Calculated properties

We ran r2SCAN on KAuBa₂Sb₂ [P6̄m2, #187] and found that its heat of formation is -0.73 eV/atom.
Experiment gives Nd2S3 (Pnma) a formation enthalpy of -1125.5 kJ/mol, or -2.333 eV/atom (orthorhombic, 298 K). We ran r2SCAN on Nd2S3 [Pnma] and found that its heat of formation is -2.39 eV/atom.
When Tb2CdGe2 [P4/mbm] is calculated with r2SCAN, the heat of formation is -0.83 eV/atom.
When CuPdSe₂ [P1̄, #2] is calculated with r2SCAN, the heat of formation is -0.18 eV/atom.
We ran r2SCAN+rVV10 on InAlSb2 [I-42d] and found that its heat of formation is -0.22 eV/atom.
We ran r2SCAN on Sr₃EuN₂Cl₂ [Cm, #8] and found that its heat of formation is -1.70 eV/atom.
We ran PBEsol on CdHg₃S₃Te [R3m, #160] and found that its heat of formation is -0.26 eV/atom.
We ran r2SCAN+U on Np(BF₄)₃ [P6₃/m, #176] and found that its heat of formation is -3.36 eV/atom.
We ran r2SCAN on WNi₁₄Zn [P4/mmm, #123] and found that its heat of formation is -0.02 eV/atom.
When ZrTa₂C₃ [Immm, #71] is calculated with r2SCAN, the heat of formation is -0.80 eV/atom.
We ran SevenNet-0 (machine-learned potential) on NbAu₃ [Pmmn, #59] and found that its heat of formation is -0.11 eV/atom.
When Nb₂Co₃Si [P6₃/mmc, #194] is calculated with PBEsol, the heat of formation is -0.53 eV/atom.
When MgMnBi₂S₄Cl₂ [C2/m, #12] is calculated with PBEsol (remark: not the ground state), the heat of formation is -0.87 eV/atom.
We ran PBEsol on Zn₆S₅Se [Pmm2, #25] and found that its heat of formation is -0.80 eV/atom.
We ran HSE06 on CeSn₇O₁₆ [P2₁/c, #14] and found that its heat of formation is -1.87 eV/atom.
We ran r2SCAN on Y₂C₂Se [C2/c, #15] and found that its heat of formation is -1.11 eV/atom.
We ran LDA on FeC₂N₂S₂ [P1̄, #2] (remark: doubtful: it includes the strain energy of another functional's geometry) and found that its heat of formation is 0.16 eV/atom.
When TiAl3 (I4/mmm) is measured, the formation enthalpy is -142.26 kJ/mol, or -0.36861 eV/atom (298 K). We ran HSE06+D3 on D022 TiAl3 [I4/mmm] and found that its heat of formation is -0.45 eV/atom.
When Mg₃CdPbO₆ [R3m, #160] is calculated with PBEsol, the heat of formation is -1.68 eV/atom.
When Ba3Gd2P4S16 [Pbcn] is calculated with r2SCAN+D4, the heat of formation is -1.39 eV/atom.
When Li₄ZnBr₆ [Cc, #9] is calculated with r2SCAN+rVV10, the heat of formation is -1.50 eV/atom.
We ran r2SCAN on Ti₂Ir₅ZnB₂ [P4/mbm, #127] and found that its heat of formation is -0.72 eV/atom.
We ran r2SCAN on GeSiS₃ [P2₁/c, #14] and found that its heat of formation is -0.55 eV/atom.
We ran r2SCAN on CeCdAsO [P4/nmm] and found that its heat of formation is -1.95 eV/atom.
When MgZrNi [P6̄2m, #189] is calculated with SevenNet-l3i5 (machine-learned potential) (remark: doubtful: it relaxed to a cell whose proportions differ from the given one's by over 8%), the heat of formation is -0.27 eV/atom.
In the lab, CaC2 (I4/mmm) shows a formation enthalpy of -62.7 kJ/mol, or -0.217 eV/atom (298 K). We ran vdW-DF-cx on CaC₂ [I4/mmm, #139] and found that its heat of formation is -0.05 eV/atom.
We ran r2SCAN on Ag₂B₂TeS₃ [C2, #5] and found that its heat of formation is -0.20 eV/atom.
We ran LDA on ZrTa₃Sn₂ [Fmm2, #42] (remark: doubtful: it includes the strain energy of another functional's geometry) and found that its heat of formation is 0.10 eV/atom.
Measurements on ZrFe2 (Fd-3m) find a formation enthalpy of -75 kJ/mol, or -0.26 eV/atom. When C15 ZrFe₂ [Fd3̄m, #227] is calculated with BEEF-vdW, the heat of formation is -0.27 eV/atom.
We ran LDA on fergusonite YNbO4 [C2/c] and found that its heat of formation is -3.51 eV/atom.
When Rb₄InU₃O₁₂ [I4/mmm, #139] is calculated with r2SCAN+U, the heat of formation is -2.82 eV/atom.
When CrRh [R3̄m, #166] is calculated with WC (remark: not the ground state; doubtful: it includes the strain energy of another functional's geometry), the heat of formation is 0.05 eV/atom.